Calculated properties

Bi2InMg9 in #123 was studied in r2SCAN meta-GGA, where its product of resistivity and electron mean free path along the least favourable axis equals 18.9 ×10⁻¹⁶ Ω m². Mg2O6TaW in #146 was studied in r²SCAN+U shifted to the HSE06 gap, where its computed excess of the optical onset over the energy gap equals 0.03 eV, its direct absorption onset at α = 10 μm⁻¹ equals 2.47 eV, its 589 nm absorption coefficient due to k-conserving transitions equals 0.00 per μm and its theoretical maximum power conversion efficiency of a 0.5 μm thick solar cell from direct absorption equals 12.8 %. Within r2SCAN meta-GGA, Nd2Re3Si5 in #128 is found to have a Re–Si nearest-neighbor distance of 2.46 Å and a Nd–Si nearest-neighbor distance of 2.89 Å. Vac_O in C6H3Cl2OTl in #14 was studied in r²SCAN+rVV10 with HSE06 band edges, where its (+1/0) defect level above the top of the valence band equals 0.17 eV, its (+1/0) defect level below the bottom of the conduction band equals 3.61 eV, its (0/-1) defect level above the top of the valence band equals 3.31 eV and its (0/-1) defect level below the bottom of the conduction band equals 0.48 eV. AuF in Pnma was studied in r²SCAN+rVV10, where its Bader partial charge averaged over Au sites equals 0.60 e and its Bader partial charge averaged over F sites equals -0.60 e. Al10Ca3HgTe20Zn2 in #1 was studied in r2SCAN meta-GGA, where its modulus of rigidity equals 17 GPa and its Young's modulus equals 42 GPa. InKSe2 in #164 was studied in r²SCAN+D3(BJ), where its wavenumber of the lowest-lying optical phonon at the Brillouin zone centre (negative if imaginary) equals 92.06 cm^-1, its mean high-frequency relative permittivity equals 5.963 and its mean long-wavelength refractive index equals 2.442. Within r²SCAN+rVV10 with HSE06 band edges, AlInP2(100) [zincblende (110)]/Si3Ge(112) [diamond structure (110)], lattice match 2 (remark: not checked against measurements) is found to have a valence band lineup (AlInP2 measured from Si3Ge) of -0.86 eV and a conduction band lineup (AlInP2 measured from Si3Ge) of 0.50 eV. H_i in AsBi2S2 in #12 was studied in DD-RSH-CAM, where its (+1/0) defect level above the top of the valence band equals 0.55 eV and its (+1/0) defect level below the bottom of the conduction band equals 0.00 eV. GeKNdS4 in #4 was studied in r²SCAN+rVV10 and r²SCAN, where its phonon frequency ω of the mode with the highest Raman intensity equals 377 cm^-1, its percentage share of the strongest Raman line in the spectrum's area equals 33, its Raman scattering efficiency of the most intense mode equals 650 ×10⁻⁹ per cm per sr, its combined scattering efficiency of all Raman-active modes equals 2000 ×10⁻⁹ per cm per sr and its average electronic contribution to the dielectric constant equals 4.57. Within r²SCAN+rVV10, C15H18F2O4 in #4 is found to have an enthalpy of formation of -0.4 eV per atom. Bi2CuIrO8 in Cmmm was studied in r2SCAN meta-GGA, where its density of states at the Fermi energy including spin-orbit interaction equals 0.19 per eV per atom. Within r2SCAN meta-GGA, Ba2Pd5Ge4 in Fmmm is found to have a 4p orbital population per Ge atom (occupied states) of 3.0 and a DOS-weighted average of E − EF over occupied Ge 4p states of -3.16 eV. Within r2SCAN meta-GGA, NiRhSn2 in #26 is found to have a Bader partial charge averaged over Ni sites of -0.36 e, a Bader partial charge averaged over Rh sites of -0.69 e and a Bader partial charge averaged over Sn sites of 0.53 e. AsInSe in #55 was studied in HSE06 hybrid DFT, where its net magnetic moment μ equals 0.0 μ_B/atom. Within r²SCAN+rVV10, KScGe2Br8 in P-1 is found to have an effective mass of electrons of 1.50 m0. Within r2SCAN meta-GGA, AgBaPtSn2 in #129 (remark: metallic, and in good metals electrons carry most of the heat) is found to have a Pugh's ductility index (B/G) of 2.54, a vl of 3.54 km s⁻¹, a speed of sound (transverse waves) of 1.80 km s⁻¹, an average speed of sound of 2.01 km s⁻¹, a characteristic Debye temperature Θ of 204 K and a lower limit of lattice thermal conductivity of 0.46 W/m-K. Within r2SCAN meta-GGA, Ba2GaPd2 in #71 is found to have a real part of the dielectric constant at a wavelength of 633 nm of -1.5 and an ε″(633 nm) of 13. Within r2SCAN meta-GGA, K4O8Pu3Sc in #166 is found to have an n-type DOS effective mass of 0.54 m0, a Nc at 300 K of 1e+19 cm^-3, an energy distance to the next-lowest conduction band with the same spin orientation of 0.05 eV, an E_CBM(opposite spin) − E_CBM of 0.49 eV, a mh of 20 m0 and a mdh* of 8.9 m0. Ag4La11Mg9 in #65 was studied in r2SCAN meta-GGA, where its orbital-resolved DOS at EF for La 5d (eV⁻¹ per La atom) equals 1.41, its orbital-resolved DOS at EF for La 4f (eV⁻¹ per La atom) equals 0.13 and its orbital-resolved DOS at EF for Ag 4d (eV⁻¹ per Ag atom) equals 0.047. Within r²SCAN+rVV10, the GeSe/SnS2 vdW heterojunction (remark: unreliable, as it has next to no gap) is found to have an E_bind of 17.0 meV/Å², an interlayer separation of 3.27 Å and an interface dipole of -0.406 eV. C12H18N2Zn in #2 was studied in r²SCAN+rVV10, where its volume equals 9 Å³ per atom. AlF6Y in #148 (temperature: 300, grain: 20) was studied in Boltzmann equation in r²SCAN, where its isotropic average of the lattice thermal conductivity tensor at 300 K (Boltzmann transport, r2SCAN meta-GGA) equals 2.00 W/m-K, its r2SCAN BTE phonon thermal conductivity κph in the direction of poorest heat conduction at 300 K equals 1.77 W/m-K, its κL,max/κL,min at 300 K (r2SCAN, BTE) equals 1.39, its average phonon broadening relative to mode frequency at 300 K from the BTE with the r2SCAN functional equals 4.10 %, its off-diagonal fraction κOD/κL at 300 K (BTE, r2SCAN) equals 18.00 % and its mean phonon thermal conductivity κph at 300 K and 20 nm grain size calculated with the r2SCAN functional equals 1.6 W/m-K. As4Lu3Zr in #65 was studied in optB86b-vdW, where its volume equals 22 Å³ per atom. Ca3Cu2Zn9 in #71 was studied in r2SCAN meta-GGA, where its 3d orbital population per Cu atom (occupied states) equals 9.8, its DOS-weighted average of E − EF over occupied Cu 3d states equals -3.08 eV, its 3d orbital population per Zn atom (occupied states) equals 10 and its DOS-weighted average of E − EF over occupied Zn 3d states equals -7.47 eV. CaGe2Pt in #71 was studied in r2SCAN meta-GGA (remark: metallic, and in good metals electrons carry most of the heat), where its Pugh's ductility index (B/G) equals 2.18, its vl equals 4.47 km s⁻¹, its speed of sound (transverse waves) equals 2.38 km s⁻¹, its average speed of sound equals 2.66 km s⁻¹, its characteristic Debye temperature Θ equals 294 K and its lower limit of lattice thermal conductivity equals 0.71 W/m-K. Within HSE06 hybrid DFT, Ag3LaLuSc in #139 is found to have a density of states N(E) averaged over approximately EF ± 0.4 eV of 0.681 states/eV per atom. Within r2SCAN meta-GGA, Ag2MgS4Ti in #82 (temp. 300 K) is found to have a percentage ratio of third-order to harmonic forces under classical thermal sampling of 23, a percentage of the inverse lifetime of heat-carrying phonons due to four-phonon collisions of 35 and a percent of lattice heat conduction due to interband phonon tunneling of 24. The (Cu_Ga–C_As) defect complex in zinc-blende gallium monoarsenide was studied in HSE06 hybrid DFT (remark: C_As–Cu_Ga(0) may not be converged), where its net spin moment at charge 0 equals 3 Bohr magnetons. La7Ni16 in #121 was studied in r2SCAN meta-GGA, where its enthalpy of formation equals -0.3 eV per atom. CdIn3Mg2Sc6 in #12 (biaxially strained by +2.4% in the (100) plane) was studied in PET-MAD-S 1.6 (machine-learned potential), where its wavenumber of the lowest-lying optical phonon at the Brillouin zone centre (negative if imaginary) equals 25.62 cm^-1. Within r²SCAN+rVV10 and r²SCAN, AsCaSbSrZn in #36 is found to have a Fröhlich electron-phonon coupling parameter for holes of 0.633, an E_bind of the hole polaron of 15 meV, a polaron mass for holes of 0.39 m0 and a mean polar LO phonon energy of 23 meV.